DFT results

Formula & Symmetry & Method & Vibrational entropy at 50 K [J/(mol K)] & Vibrational entropy at 100 K [J/(mol K)] & Vibrational entropy at 200 K [J/(mol K)] & Vibrational entropy at 298 K [J/(mol K)] & Vibrational entropy at 600 K [J/(mol K)] & Vibrational entropy at 1000 K [J/(mol K)] & measured \\
\hline
α-AgSbS2 & C2/c & r2SCAN meta-GGA & 32.8 & 68.8 & 122.0 & 158.4 & 225.6 & 276.0 & AgSbS2 (phase not stated): standard entropy 175.1 J/(mol K) (298 K, EMF) \\
CoGaGe & P4/nmm & r2SCAN meta-GGA & 6.0 & 26.7 & 65.4 & 92.4 & 142.8 & 180.6 & - \\
In7AlSb8 & F-43m & r²SCAN+rVV10 & 130 & 293 & 526 & 677 & 950 & 1152 & - \\
Ta2Si & I4/mcm & r2SCAN meta-GGA & 7.2 & 27.3 & 62.1 & 87.3 & 136.2 & 173.7 & standard entropy 105.5 J/(mol K) (298 K) \\